Calculated properties

- PbBrI [P2_1/m], (100) biaxial strain, ε = -2%: r²SCAN+rVV10 lowest ω_opt(Γ) (< 0 if imaginary) 21.39 cm⁻¹
- Pd14AgSb [P4/mmm]: DFT (r2SCAN) shortest Pd–Pd bond length 2.77 Å, d_NN(Pd–Sb) 2.79 Å, d_NN(Pd–Ag) 2.80 Å
- GeSb4S7 [P2_1/m], nickel dopant on a germanium site (Ni_Ge), growth conditions most conducive to defect formation: r²SCAN+rVV10 with HSE06 band edges (remark: further charges may be stable) ΔE_f(q = +2) with the Fermi energy at the VBM 0.91 eV, ΔE_f(q = +1) with the Fermi energy at the VBM 0.90 eV, ΔE_f(q = 0) with the Fermi energy at the VBM 0.91 eV, ΔE_f(q = -1) with the Fermi energy at the VBM 1.93 eV, ΔE_f(q = -2) with the Fermi energy at the VBM 3.13 eV
- MgPdAl2 [Cmcm]: DFT (r2SCAN) interband imaginary permittivity ε″ at 0.5 eV 82, interband imaginary permittivity ε″ at 0.75 eV 52, interband imaginary permittivity ε″ at 1 eV 32, interband imaginary permittivity ε″ at 1.25 eV 23, interband imaginary permittivity ε″ at 1.5 eV 17, interband imaginary permittivity ε″ at 2 eV 11
- Pd4PtIn [Cmmm]: DFT (r2SCAN) average net Bader charge per Pd atom -0.12 e, average net Bader charge per Pt atom -0.50 e, average net Bader charge per In atom 0.98 e
- RbLi2YCl6 [R-3], at 6 GPa: DFT (r2SCAN) average volume per atom 23.5 Å³/atom
- Mn12O7F17 [P1]: r²SCAN+U C24 -1.9 GPa, C25 -7.1 GPa, C26 -18.4 GPa, C34 -7.1 GPa, C35 -8.4 GPa, C36 5.0 GPa
- RbK2Mg2F7 [I4/mmm]: DFT (r2SCAN) hole eff. mass (ab plane) 11 m_0, hole effective mass along the c axis 6.9 m_0
- NaAgS [P-6m2]: MACE-MPA-0 (machine-learned potential) (remark: without LO-TO splitting) top zone-centre optical mode 201 cm⁻¹
- Y6IrI10 [P-1]: r²SCAN+rVV10 E_f -1.48 eV per atom
- K2CdSnBr6 [R3]: hybrid DFT (HSE06) theoretical E_gap 2.51 eV
- SrIn2N2 [P6_3/mmc], evaluated at temperature T = 300 K: DFT (r2SCAN) κ_L 15 W/mK, phonon thermal conductivity of the isotopically pure crystal 15 W/mK, lattice thermal conductivity of a polycrystal with 100 nm grains 8.8 W/mK, lattice thermal diffusivity 7.3 mm²/s, C_V/V 2.03 MJ/(m³ K), anharmonic linewidth/frequency (heat-capacity-weighted, %) 1.7
- CaRh2Ga3 [Cmcm]: DFT (r2SCAN) E_f -0.73 eV per atom
- NiGaSi2O6 [R3], R3 order with 50% unlike pairs: DFT (r2SCAN) net spin moment 0.20 μB per atom
- AuSn4 [I4_1/a], (001)-oriented surface, terminated by Au over 2 Sn: DFT (r2SCAN) E_vac − E_F 4.24 eV
- AgZnGaSe3 [Cm]: HSE06 with spin-orbit coupling minimum direct gap minus fundamental gap from HSE06 with spin-orbit coupling 0.01 eV, SOC-induced band gap narrowing (HSE06) 0.00 eV